Computed values

[r2SCAN+rVV10] NiTe2(0001)/cubic CdS(110): shortest distance across = 2.97 Å, interface dipole = -0.50 eV
[r2SCAN+rVV10] Pt(111)/InBO3(10-14): shortest distance across = 2.10 Å, interface dipole = 0.0163 eV
[r2SCAN+rVV10] NbRu(111)/TmOI(001): shortest distance across = 2.72 Å, interface dipole = 1.05 eV
[r2SCAN+rVV10] Al(111)/TiO2(100) (P4_2/mnm): shortest distance across = 1.80 Å, interface dipole = -1.37 eV
[r2SCAN+rVV10] Cu(100)/hexagonal MoTe2(0001): shortest distance across = 2.61 Å, interface dipole = 0.32 eV
[r2SCAN+rVV10] TaSi2(10-10)/PbZrO3(100): shortest distance across = 1.75 Å, interface dipole = 0.61 eV
[r2SCAN+rVV10] Ta(100)/CaWO4(001): shortest distance across = 1.96 Å, interface dipole = 0.533 eV
[r2SCAN+rVV10] TaC(100)/GaAs(110): shortest distance across = 2.73 Å, interface dipole = -1.08 eV
[r2SCAN+rVV10] ZrSiS(001)/Sr3BiN(110): shortest distance across = 2.96 Å
[r2SCAN+rVV10] V(100)/Sr4As2O(001): shortest distance across = 2.64 Å, interface dipole = 1.74 eV
[r2SCAN+rVV10] Pt3Si(110)/ScCl3(0001): shortest distance across = 2.95 Å, interface dipole = 0.593 eV
[r2SCAN+rVV10] Fd-3m ScNi2(110) on F-43m CdTe(110): shortest distance across = 2.50 Å, interface dipole = 0.0553 eV
[r2SCAN+rVV10] NdTe(100)/FeGa3(001): shortest distance across = 2.92 Å, interface dipole = -0.960 eV
[r2SCAN+rVV10] cubic C(111)/hexagonal ZnS(0001)A [4H polytype]: shortest distance across = 1.90 Å
[r2SCAN+rVV10] Ba3SiO5(112)/LiTa3O8(110): shortest distance across = 1.90 Å, interface dipole = -1.97 eV
[r2SCAN+rVV10] Ir(110)/BeS(110): shortest distance across = 2.28 Å, interface dipole = -0.0904 eV